Computed values

* AuPt4La2Ge3 (P-4m2): DFT (r2SCAN) conventional cell volume (Z = 1) 199.6 Å³, volume per atom 19.96 Å³